Formula, Space group, Method, Result
Gd(SeO3)F, "P21/m, monoclinic", r2SCAN meta-GGA, cell volume V (Z = 2) 209.0 Å³
Hf2ZrTiO8, Cmm2, GGA-PBE, cell volume V 296.4 Å³; number of formula units Z 2
Ta2TiC3, "Immm, orthorhombic", GGA-PBE, cell volume V (12 atoms) 130.9 Å³
HfTiNi2, "R-3m, rhombohedral", PET-OMat-S (machine-learned potential), cell volume V (hexagonal axes) 181.6 Å³; number of formula units Z 3
HgPbF6, R-3, GGA-PBEsol, "cell volume V (hexagonal axes, 24 atoms) 400.3 Å³; volume per atom 16.68 Å³"
NbW4Mo5, "P4/mmm, tetragonal", DFT-LDA, cell volume V (Z = 1) 154.1 Å³
Gd3InP3, "Pnma, orthorhombic", PBE+U, cell volume V 672.0 Å³; number of formula units Z 4; volume per atom 24.00 Å³
KCO2, "C2/m, monoclinic", r2SCAN meta-GGA, cell volume V 240.9 Å³; number of atoms in the cell 16
SrYFe2O6, "Pmn21, orthorhombic", r²SCAN+U, cell volume V (20 atoms) 228.2 Å³
Ba2Ir2Zn, "Immm, orthorhombic", r2SCAN meta-GGA, cell volume V (10 atoms) 250.1 Å³
Cu3Au-type HfRh3, -, r2SCAN meta-GGA, cell volume V (Z = 1) 60.03 Å³
MgPdBi2, P3m1, r²SCAN+rVV10, cell volume V 104.0 Å³; number of atoms in the cell 4